DFT results

Task: estimate the r2SCAN result for Ag$_{4}$(SO$_{4}$)Se in P2$_{1}$3.
Answer: cell volume V 640.0 Å³ and number of formula units Z 4